Computed values

Formula  Space group  System  Theory  Remark  Result
Hf4GeC2  Cmcm  -  r2SCAN  -  d_NN(Hf–C) 2.26 Å; d_NN(Hf–Ge) 2.66 Å
LaOsSi3  I4mm  -2% biaxial strain in the (001) plane  rev-vdW-DF2  -  cell volume per atom 17.9 Å3/atom
trigonal Ti2O(01-11)/hexagonal GaN(10-10) stack  -  -  r2SCAN+rVV10  this method failed a lab check: work of separation  separation work 2.56 J/m2
La2TaPt4Ge3  P-4m2  -  r2SCAN  -  absorptive part ε_2 of the interband dielectric function averaged from 800 to 2500 nm 22
Tm4O4(BO3)Cl  P21/c  -  r2SCAN  -  K_0 122 GPa
Hf5Co4Cu  P4/mmm  -  r2SCAN + spin-orbit coupling  -  dimensionless magnetic hardness (κ) 2.17; theoretical (BH)_max 13 kJ/m³; total spin magnetisation (μ₀M_spin) 0.25 T
CuAl3As2Se2  P-4m2  at 300 K  r2SCAN  -  cutoff frequency for 50% of the phonon heat transport in 100 nm grains 85 cm-1; cutoff frequency for 90% of the phonon heat transport in 100 nm grains 157 cm-1
CrSnMoO6  P42nm  -  r2SCAN+U  -  Cr magnetic moment 2.43 Bohr magnetons; Mo magnetic moment 0.64 Bohr magnetons